{"formula": "rhombohedral B2CaFe2O7", "sg": "R32, No. 155", "xc": "r2SCAN+U and HSE06", "highest thickness-shear piezoelectric coupling K² [%]": 4.4, "thin-film piezo coefficient e31f (max.) [C m⁻²]": 0.48, "highest figure of merit for piezoelectric energy harvesting [GPa]": 4.1}
{"formula": "monoclinic B4Ba2O11Sc2", "sg": "C2/c, No. 15", "xc": "r2SCAN meta-GGA", "bulk modulus K [GPa]": 101}
{"formula": "Im-3 IrAs3(100) on Fm-3m MgO(100)", "xc": "r2SCAN+rVV10 with HSE06 band edges", "VBO (IrAs3 relative to MgO) [eV]": 2.05, "CBO (IrAs3 relative to MgO) [eV]": -3.91}
{"formula": "trigonal AlFeH6Li", "sg": "P31c, No. 159", "xc": "r2SCAN meta-GGA", "reaction energy for H2 evolution [eV per molecule]": 0.24, "mass loss as H2 in the first decomposition step [%]": 4.73}
{"formula": "hexagonal O9Si3SrZr", "sg": "P-6c2, No. 188", "xc": "r2SCAN meta-GGA", "bulk modulus K [GPa]": 111}
{"formula": "tetragonal Al8Au4CaSi", "sg": "P4mm, No. 99", "case": "platinum atom occupying a gold lattice site (Pt_Au) (site 4 of 4), 1-in-8 replacement", "xc": "r2SCAN meta-GGA", "a-axis length [Å]": 4.216, "lattice constant c [Å]": 14.51, "mean dopant-site bond length (CN = 5) [Å]": 2.495, "relative change in volume per atom [%]": -0.510}
{"formula": "AuP", "sg": "Imma", "case": "at 300 K", "xc": "r2SCAN meta-GGA", "phonon frequency below which 50% of the heat is carried [cm⁻¹]": 38, "phonon frequency below which 90% of the heat is carried [cm⁻¹]": 181}
{"formula": "orthorhombic CaIn4Pd", "sg": "Cmcm, No. 63", "xc": "r2SCAN meta-GGA", "Pd–In nearest-neighbor distance [Å]": 2.69, "smallest indium–indium separation d_min [Å]": 3.04, "Ca–In nearest-neighbor distance [Å]": 3.23}
{"formula": "monoclinic Br8CrRb3Tl3", "sg": "C2/m, No. 12", "xc": "r2SCAN+U+rVV10", "occupied Cr 3d band centre relative to the VBM [eV]": -1.77, "Br 4p electron count per atom (filled states)": 5.6, "occupied Br 4p band centre relative to the VBM [eV]": -2.57}
{"formula": "Ba2TiSi2O8", "sg": "P4bm", "case": "neutral O vacancy, site 4c at 0.37 0.87 0.79, O-rich", "xc": "r2SCAN meta-GGA", "defect formation enthalpy ΔHf [eV]": 5.73}
{"formula": "tetragonal B2GaIr5Ti2", "sg": "P4/mbm, No. 127", "xc": "r2SCAN meta-GGA", "mean atoms-in-molecules (AIM) basin volume for Ti [Å³]": 9.2, "mean atoms-in-molecules (AIM) basin volume for Ir [Å³]": 17.5, "mean atoms-in-molecules (AIM) basin volume for Ga [Å³]": 10.1, "mean atoms-in-molecules (AIM) basin volume for B [Å³]": 6.3}
{"formula": "Sc2O", "sg": "I41/amd", "case": "neutral O vacancy, O-rich", "xc": "r2SCAN meta-GGA", "formation energy of the unrelaxed defect [eV]": 6.90, "total magnetic moment change ΔM [μB]": 0.0}
{"formula": "orthorhombic TiV3", "sg": "Cmcm, No. 63", "xc": "r2SCAN meta-GGA", "mean atomic volume [Å3/atom]": 14.8}
{"formula": "tetragonal B3Mn5", "sg": "I4/mcm, No. 140", "xc": "r2SCAN meta-GGA", "mean vibrational wavenumber of the Mn sublattice [cm⁻¹]": 262, "mean vibrational wavenumber of the B sublattice [cm⁻¹]": 544}
{"formula": "monoclinic AlAs2Ga2InSb2", "sg": "Cm, No. 8", "xc": "DD-PBE0", "calculated min. direct gap [eV]": 0.526}
{"formula": "orthorhombic AlMg2N4Ta", "sg": "Pmn2_1, No. 31", "xc": "r2SCAN meta-GGA", "splitting of the top two valence bands [eV]": 0.00}
{"formula": "Ba2ZrS4", "sg": "I4/mmm", "case": "holes", "xc": "HSE06 + SOC", "Seebeck coefficient S at T = 300 K and doping concentration 1e+18 cm⁻³ [μV K⁻¹]": 580, "Seebeck coefficient S at T = 300 K and doping concentration 1e+19 cm⁻³ [μV K⁻¹]": 383, "Seebeck coefficient S at T = 300 K and doping concentration 1e+20 cm⁻³ [μV K⁻¹]": 196, "Seebeck coefficient S at T = 300 K and doping concentration 1e+21 cm⁻³ [μV K⁻¹]": 85}
{"formula": "trigonal Br7TeZr3", "sg": "P3m1, No. 156", "xc": "r2SCAN+rVV10", "energy above the hull (EAH) [meV atom⁻¹]": 3, "cohesive energy per atom [eV per atom]": 4.31, "ρ_calc [g/cc]": 4.80, "spin-orbit-corrected formation energy per atom [eV per atom]": -1.502}
{"formula": "orthorhombic strontium hydroxide", "sg": "Pnma, No. 62", "case": "thulium atom occupying a strontium lattice site (Tm_Sr)", "xc": "r2SCAN with HSE06 band edges", "remark": "further charges may be stable; 4f levels left out", "(+1/-1) thermodynamic transition level above the valence band edge [eV]": 5.69, "(+1/-1) thermodynamic transition level below the conduction band edge [eV]": 0.23}
{"formula": "cubic Hf4N", "sg": "Pm-3m, No. 221", "case": "uniaxial ε_[001] = -2.25%, ε⊥ = 0", "xc": "HSE06 hybrid DFT", "lowest zone-center optical phonon frequency (negative if imaginary) [cm⁻¹]": 87.95}
{"formula": "tetragonal AlTa2W", "sg": "P4/mmm, No. 123", "case": "neutral aluminum vacancy (V_Al), cell size N_atoms = 32", "xc": "r2SCAN meta-GGA", "mean outward relaxation of the nearest neighbours around the defect [Å]": -0.040, "largest displacement of a host atom [Å]": 0.086}
{"formula": "orthorhombic AuBaSi3Sr", "sg": "Fmmm, No. 69", "xc": "r2SCAN meta-GGA", "modulus of rigidity [GPa]": 47, "Young's modulus E [GPa]": 115}
{"formula": "rhombohedral C4CaNi3O12", "sg": "R32, No. 155", "xc": "r2SCAN+U", "conduction-band effective mass [m_e]": 6.90}
{"formula": "MgCuAs", "sg": "P4/nmm", "case": "(001) surface, ending in Mg over As, from the bulk band edges", "xc": "r2SCAN meta-GGA", "surface ionization potential [eV]": 3.07}
{"formula": "Pd4AlGe", "sg": "Pmc21", "xc": "r2SCAN meta-GGA", "unscreened Drude plasma energy [eV]": 3.63, "minimum principal-axis bare plasma energy ħω_p,min [eV]": 2.65, "lowest-energy plasmon [eV]": 17.30, "−Re(ε)/Im(ε) at a wavelength of 633 nm": 0.34, "αs (opaque sample) [%]": 40, "light transmittance τv of a 10 nm layer [%]": 25}
{"formula": "monoclinic CuF5Na", "sg": "C2/c, No. 15", "xc": "r2SCAN meta-GGA", "formation energy from the elements [eV per atom]": -1.82}
{"formula": "tetragonal BaCrF4(101)", "sg": "I4/mcm, No. 140", "case": "terminated by F over Ba, from the bulk band edges", "xc": "HSE06 hybrid DFT", "surface ionization potential [eV]": 4.35}
{"formula": "δ-germanium disulfide(112)", "case": "terminated by 0.5 S (out of 5 S) over Ge, 4.5 S (out of 5 S) and 3 S", "xc": "r2SCAN+rVV10", "surface energy σ [J/m2]": 0.65}
{"formula": "tetragonal Au3MnPd4", "sg": "I4/mmm, No. 139", "xc": "r2SCAN meta-GGA", "Mn 3d electron count per atom (filled states)": 5.4, "occupied Mn 3d band centre relative to EF [eV]": -3.01, "Pd 4d electron count per atom (filled states)": 9.4, "occupied Pd 4d band centre relative to EF [eV]": -2.26, "Au 5d electron count per atom (filled states)": 9.7, "occupied Au 5d band centre relative to EF [eV]": -4.17}
{"formula": "monoclinic KMnS2", "sg": "C2/c, No. 15", "xc": "r2SCAN meta-GGA", "me* at 9° from c [m_e]": 0.58, "electron effective mass m* along a direction tilted 9° from the reciprocal axis a* [m_e]": 3.2, "electron effective mass along b [m_e]": 8.9}
{"formula": "monoclinic C3H6AuIN2S", "sg": "P2_1/c, No. 14", "xc": "r2SCAN+rVV10", "electric field gradient (EFG) Vzz at sulfur nuclei [×10²¹ V/m²]": 19.8, "EFG asymmetry (S)": 0.44, "modulus of the sulfur nuclear quadrupole coupling e²Qq/h [MHz]": 33.2, "highest NQR transition frequency for S [MHz]": 17.1, "electric field gradient (EFG) Vzz at iodine nuclei [×10²¹ V/m²]": 56.0, "EFG asymmetry (I)": 0.05}
{"formula": "rhombohedral Cu6F8Sr", "sg": "R-3, No. 148", "xc": "r2SCAN meta-GGA", "remark": "doubtful", "hole effective mass (harmonic mean over directions) [m_e]": 5.429}